PBEsol+DMFT at 600 K with a fixed double counting predicts that orthorhombic MnCoSi [#62] has a smaller of the magnetic-ion shares of the valence and conduction band edge states in DMFT, taken as 0 when no gap exists or a wide band sets it of 0.00 %.
PBEsol+DMFT at 600 K with a fixed double counting gives Fe$_5$Ge$_2$ [#12] a smaller of the magnetic-ion shares of the valence and conduction band edge states in DMFT, taken as 0 when no gap exists or a wide band sets it of 0.00 %.
PBEsol+DMFT at 600 K with a fixed double counting predicts that Fe3Cu2ZnAl4 [Pmmm] (double counting: fixed, bands: pbesol, kelvin: 600) has a smaller of the magnetic-ion shares of the valence and conduction band edge states in DMFT, taken as 0 when no gap exists or a wide band sets it of 0.00 %.
PBEsol+DMFT at 600 K with a fixed double counting predicts that Mg4Hf3V2N9 [C2/m] (double counting: fixed, bands: pbesol, kelvin: 600) has a smaller of the magnetic-ion shares of the valence and conduction band edge states in DMFT, taken as 0 when no gap exists or a wide band sets it of 0.00 %.